DFT results

Crystal	Space group	Functional	Highest linear electro-optical (Pockels) coefficient [pm/V]	Maximum electro-optic figure of merit n³r [pm/V]	Maximum electro-optic figure of merit n³r/ε (ε along the field) [pm/V]
ordered Hf₀.₅Zr₀.₅O₂	P4̄m2	DFT (r2SCAN)	0.88	9.48	0.42
ordered Mg₀.₅Zn₀.₅S	Cm	DFT (r2SCAN)	0.58	5.72	0.75
defect chalcopyrite Al₂HgS₄	-	DFT (r2SCAN)	5.31	64.1	6.52
CuAu-ordered In₀.₅Al₀.₅As	P4̄m2	r2SCAN and r2SCAN+rVV10	2.06	63.0	5.15
Ga₄CaBaO₈	Imm2	DFT (r2SCAN)	1.33	7.92	0.67
TiBaTeO₆	P312	DFT (r2SCAN)	4.29	34.1	2.37
Ti₃ZrPb₄O₁₂	I4mm	DFT (r2SCAN)	24.9	354	6.91
BeCd₃S₄	I4̄2m	DFT (r2SCAN)	2.83	35.9	3.96
Rb₆Si₁₀O₂₃	Amm2	DFT (r2SCAN)	1.65	6.03	0.95
GaScO₃	P6₃cm	DFT (r2SCAN)	1.41	11.8	0.76